We ran r2SCAN on W2Mn5SiB2 in P4/mbm, No. 127 and found that its theoretical density is 10.8 g/cm^3.
When the Vac(Hg) defect in Cu2HgSiTe3Se in Cm, No. 8 is calculated with r²SCAN+rVV10 with HSE06 band edges, the charge-state transition level (0/−1) referenced to the VBM is 0.02 eV, the charge-state transition level (0/−1) under the CBM is 0.68 eV, the charge-state transition level (−1/−2) referenced to the VBM is 0.08 eV and the charge-state transition level (−1/−2) under the CBM is 0.62 eV.